DFT results

r2SCAN predicts that hexagonal Ga<sub>5</sub>Ba<sub>5</sub>Si (space group P-6m2) has a mean Bader basin volume (Ba) of 30.2 Å³, a mean Bader basin volume (Ga) of 25.6 Å³ and a mean Bader basin volume (Si) of 52.7 Å³. r2SCAN predicts that BaCe2ZnN4 (space group Cmcm) has a mean Bader basin volume (Ba) of 24.2 Å³, a mean Bader basin volume (Ce) of 16.8 Å³, a mean Bader basin volume (Zn) of 10.6 Å³ and a mean Bader basin volume (N) of 15.3 Å³. r2SCAN+rVV10 gives triclinic C<sub>9</sub>H<sub>13</sub>ClN<sub>2</sub>O<sub>5</sub> (space group P-1) a mean Bader basin volume (C) of 9.2 Å³, a mean Bader basin volume (H) of 5.7 Å³, a mean Bader basin volume (O) of 16.3 Å³, a mean Bader basin volume (N) of 12.9 Å³ and a mean Bader basin volume (Cl) of 5.3 Å³. r2SCAN+rVV10 gives Tl2CaBr4 (space group Pbam) a mean Bader basin volume (Tl) of 32.2 Å³, a mean Bader basin volume (Ca) of 13.8 Å³ and a mean Bader basin volume (Br) of 38.2 Å³. r2SCAN+rVV10 gives NaMgAuTe2 (space group P2/c) a mean Bader basin volume (Na) of 10.7 Å³, a mean Bader basin volume (Mg) of 7.0 Å³, a mean Bader basin volume (Au) of 32.1 Å³ and a mean Bader basin volume (Te) of 47.0 Å³. r2SCAN gives tetragonal AlCrV (space group I4mm) a mean Bader basin volume (V) of 13.0 Å³, a mean Bader basin volume (Cr) of 15.5 Å³ and a mean Bader basin volume (Al) of 13.5 Å³. r2SCAN+rVV10 gives Sr4AsBr5 (space group C2/m) a mean Bader basin volume (Sr) of 20.1 Å³, a mean Bader basin volume (As) of 44.8 Å³ and a mean Bader basin volume (Br) of 44.1 Å³. r2SCAN predicts that orthorhombic Pt<sub>3</sub>Rh<sub>2</sub>Nb<sub>3</sub> (space group Pmmm) has a mean Bader basin volume (Nb) of 12.8 Å³, a mean Bader basin volume (Rh) of 16.0 Å³ and a mean Bader basin volume (Pt) of 18.0 Å³.